Calculated properties

AlInHgSe4 (I-4) | r2SCAN+rVV10 | energy above the hull (EAH): 2 meV atom⁻¹ | cohesive energy of the solid: 3.26 eV atom⁻¹ | calculated density: 5.71 g/cm^3 | DFT+SOC formation energy: -0.696 eV atom⁻¹
C16H20CuN4O6 (P-1) | r2SCAN+rVV10 | energy above the hull (EAH): 182 meV atom⁻¹ | cohesive energy of the solid: 4.81 eV atom⁻¹ | calculated density: 1.70 g/cm^3
Ba2PbSi2O6(SO4) (Pnma) | r2SCAN meta-GGA | energy above the hull (EAH): 0.0 meV atom⁻¹ | cohesive energy of the solid: 5.66 eV atom⁻¹ | calculated density: 4.95 g/cm^3 | DFT+SOC formation energy: -2.667 eV atom⁻¹
YBa2F7 (P21/c) | r2SCAN meta-GGA | energy above the hull (EAH): 18 meV atom⁻¹ | cohesive energy of the solid: 5.75 eV atom⁻¹ | calculated density: 4.97 g/cm^3
Ac2CdTcO6 (C2/m) | r2SCAN meta-GGA | energy above the hull (EAH): 0.0 meV atom⁻¹ | cohesive energy of the solid: 5.79 eV atom⁻¹ | calculated density: 8.81 g/cm^3 | DFT+SOC formation energy: -2.647 eV atom⁻¹
Sr15Pd5O24 (R32) | r2SCAN meta-GGA | energy above the hull (EAH): 20 meV atom⁻¹ | cohesive energy of the solid: 4.94 eV atom⁻¹ | calculated density: 5.79 g/cm^3
Al2Fe3W2 (R3m) | r2SCAN meta-GGA | energy above the hull (EAH): 201 meV atom⁻¹ | cohesive energy of the solid: 5.27 eV atom⁻¹ | calculated density: 10.52 g/cm^3 | DFT+SOC formation energy: 0.042 eV atom⁻¹
CuCaKH4 (P21/m) | r2SCAN meta-GGA | energy above the hull (EAH): 0.0 meV atom⁻¹ | cohesive energy of the solid: 2.73 eV atom⁻¹ | calculated density: 2.40 g/cm^3